Computed values

compound & symmetry & case & theory & remark & result \\
\hline
AlPt & Pmma & on the lattice of CoPt & GGA-PBEsol & - & average DOS within approximately ±0.4 eV of the Fermi level 0.262 states/eV per atom; highest phonon frequency at q = 0 for the cell used in the calculation 387.9 cm^-1 \\
CeNi$_2$Si$_2$ & No. 139 & neutral antisite Ce on the Ni sublattice (Ce$_\text{Ni}$), supercell size: 25 atoms & SG4 & doubtful: the result may have an error that comes from the set-up or the analysis & average DOS within approximately ±0.4 eV of the Fermi level 1.315 states/eV per atom \\
In$_4$Bi$_3$ & No. 148 & neutral C in an interstitial position (C$_\text{i}$), supercell size: 28 atoms & HSEsol & - & average DOS within approximately ±0.4 eV of the Fermi level 0.399 states/eV per atom \\
Ta$_2$WGe$_3$Si$_3$ & No. 5 & Hf at the Ta position (Hf$_\text{Ta}$), 1-in-6 replacement & r2SCAN+SOC & - & average DOS within approximately ±0.4 eV of the Fermi level 0.275 states/eV per atom \\
Pd7Ni & Fm-3m & spins ferromagnetic & mBEEF & - & average DOS within approximately ±0.4 eV of the Fermi level 1.173 states/eV per atom; spin polarization near the Fermi level -48.88 %; maximum spin magnetic moment on a single atom 1.135 μ_B \\
Mg$_3$Ga & No. 59 & - & DFT-LDA & doubtful & average DOS within approximately ±0.4 eV of the Fermi level 0.400 states/eV per atom \\
Pd$_6$TeS$_5$ & No. 155 & - & MS-PBEl & - & average DOS within approximately ±0.4 eV of the Fermi level 0.559 states/eV per atom \\
LaAu$_6$Si$_2$ & No. 123 & neutral interstitial La (La$_\text{i}$), supercell size: 36 atoms & GGA-PBEsol & - & average DOS within approximately ±0.4 eV of the Fermi level 0.343 states/eV per atom \\
Mn$_2$IrCo$_2$NiAl$_2$ & No. 74 & - & r²SCAN & - & average DOS within approximately ±0.4 eV of the Fermi level 0.375 states/eV per atom; spin polarization near the Fermi level 38.70 %; maximum spin magnetic moment on a single atom 3.377 μ_B \\
CaAgGe$_2$ & No. 62 & Hf at the Ca position (Hf$_\text{Ca}$), 1-in-8 replacement & HISS & - & average DOS within approximately ±0.4 eV of the Fermi level 0.184 states/eV per atom \\
Pt$_4$Pd$_3$Ni & No. 12 & neutral antisite Ni on the Pd sublattice (Ni$_\text{Pd}$) (next to 2 Ni, 2 Pd and 8 Pt), supercell size: 32 atoms & SOGGA & - & average DOS within approximately ±0.4 eV of the Fermi level 1.559 states/eV per atom; spin polarization near the Fermi level -21.70 %; total magnetization of the cell 9.079 μ_B; maximum spin magnetic moment on a single atom 0.844 μ_B \\
FePt$_2$ & No. 12 & - & GGA-PBEsol & - & average DOS within approximately ±0.4 eV of the Fermi level 0.858 states/eV per atom; spin polarization near the Fermi level -12.54 %; highest phonon frequency at q = 0 for the cell used in the calculation 269.6 cm^-1; maximum spin magnetic moment on a single atom 2.974 μ_B \\
NiTi & P-3 & +2% biaxial strain in the (0001) plane, other dimensions held & r²SCAN & - & average DOS within approximately ±0.4 eV of the Fermi level 1.132 states/eV per atom; energy relative to the unstrained structure 11.55 meV/atom; ⟨σ$_∥$⟩ (tension positive) 6.508 GPa \\
Cd3S2Se & Immm & neutral Cd vacancy (site 1 of 2), 30-atom cell & GGA-PBEsol & - & average DOS within approximately ±0.4 eV of the Fermi level 0.442 states/eV per atom \\
YSi3 & I4/mmm & In substituting for Y (17-fold site), 1 in 8 & AM05 & - & average DOS within approximately ±0.4 eV of the Fermi level 0.360 states/eV per atom \\
Sc$_3$Ti$_3$Ru$_2$Al$_4$ & No. 139 & - & optB86b-vdW & - & average DOS within approximately ±0.4 eV of the Fermi level 0.823 states/eV per atom \\
Ti$_6$NbAl$_5$ & No. 65 & +0.8% equibiaxial strain in (010) & HSE & - & average DOS within approximately ±0.4 eV of the Fermi level 0.542 states/eV per atom; energy relative to the unstrained structure 1.702 meV/atom; ⟨σ$_∥$⟩ (tension positive) 2.039 GPa \\
Zr$_3$Ta$_3$Ir$_2$ & No. 155 & - & WC & - & average DOS within approximately ±0.4 eV of the Fermi level 0.828 states/eV per atom \\
PuH3 & P-3m1 & Zr substituting for Pu, 1 in 12 & EV93 & - & average DOS within approximately ±0.4 eV of the Fermi level 0.710 states/eV per atom; spin polarization near the Fermi level 6.55 %; total magnetization of the cell 4.569 μ_B; maximum spin magnetic moment on a single atom 5.016 μ_B \\
Ba$_2$In$_5$Ga$_3$ & No. 115 & neutral vacant Ga site (Va$_\text{Ga}$) (4-fold site), supercell size: 30 atoms & WC & - & average DOS within approximately ±0.4 eV of the Fermi level 0.312 states/eV per atom \\
In6N2PAs3 & P3m1 & - & GGA-PBEsol & - & average DOS within approximately ±0.4 eV of the Fermi level 0.104 states/eV per atom; Hill shear modulus 26.30 GPa; polycrystalline Young's modulus (Hill) 69.98 GPa; elastic constant C$_{11}$ 102.4 GPa; elastic constant C$_{12}$ 49.50 GPa; elastic constant C$_{13}$ 45.45 GPa \\
Hf2Zr4CN5 & Pmmm & - & rev-vdW-DF2 & - & average DOS within approximately ±0.4 eV of the Fermi level 0.306 states/eV per atom \\
Ba10Bi4O3 & I4/mmm & Pb substituting for Bi (9-fold site), 1 in 8 & HSE & - & average DOS within approximately ±0.4 eV of the Fermi level 0.398 states/eV per atom \\
MgPt$_6$Ga & No. 123 & - & DFT-LDA & - & average DOS within approximately ±0.4 eV of the Fermi level 0.668 states/eV per atom \\
Mo$_6$PtAl & No. 115 & neutral O in an interstitial position (O$_\text{i}$), supercell size: 32 atoms & mBEEF & - & average DOS within approximately ±0.4 eV of the Fermi level 0.637 states/eV per atom \\
SrN & C2/m & P substituting for N (6-fold site), 1 in 16 & HSE & - & average DOS within approximately ±0.4 eV of the Fermi level 0.313 states/eV per atom \\
MoVSe$_4$ & No. 51 & neutral antisite Se on the vanadium sublattice (Se$_\text{V}$), supercell size: 24 atoms & HSE & - & average DOS within approximately ±0.4 eV of the Fermi level 0.186 states/eV per atom; spin polarization near the Fermi level 7.73 %; maximum spin magnetic moment on a single atom 1.410 μ_B \\
W$_2$Mo$_2$GeSi$_7$ & No. 99 & neutral vacant Mo site (Va$_\text{Mo}$) (next to 10 Si), supercell size: 48 atoms & GGA-PBEsol & - & average DOS within approximately ±0.4 eV of the Fermi level 0.172 states/eV per atom \\
Ti$_2$MnFeRh$_2$Al$_2$ & No. 115 & neutral antisite Mn on the Rh sublattice (Mn$_\text{Rh}$) (site 1 of 2), supercell size: 32 atoms & vdW-DF-cx & - & average DOS within approximately ±0.4 eV of the Fermi level 0.714 states/eV per atom; spin polarization near the Fermi level -50.32 %; total magnetization of the cell 5.474 μ_B; maximum spin magnetic moment on a single atom 1.644 μ_B \\
WRuCu$_2$Al$_6$ & No. 38 & - & optB88-vdW & - & average DOS within approximately ±0.4 eV of the Fermi level 0.453 states/eV per atom \\
Hf$_2$Zr$_2$TaS$_{10}$ & No. 164 & neutral vacant Zr site (Va$_\text{Zr}$), supercell size: 45 atoms & r2SCAN+D3(BJ)-ATM & - & average DOS within approximately ±0.4 eV of the Fermi level 0.365 states/eV per atom \\
Au12CuIn3 & P4/mmm & neutral Cu-on-In antisite (site 1 of 2), 32-atom cell & r2SCAN+rVV10 & - & average DOS within approximately ±0.4 eV of the Fermi level 0.305 states/eV per atom \\